Simulation summary

EAM (force field) gives Ag7Cu (#139) a cell volume of 265.0 Å³, a number of formula units Z of 2 and a volume per atom of 16.56 Å³.
r2SCAN+D3(BJ)-ATM predicts that Cs2PdO2 (Cmc21) has a cell volume (20 atoms) of 411.3 Å³.
PBEsol predicts that YSc2Ga2N5 (#166) has a cell volume (hexagonal axes) of 332.2 Å³ and a number of formula units Z of 3.
HSE06 predicts that CoNiPd2 (#187) has a cell volume of 112.1 Å³, a number of atoms in the cell of 8 and a volume per atom of 14.01 Å³.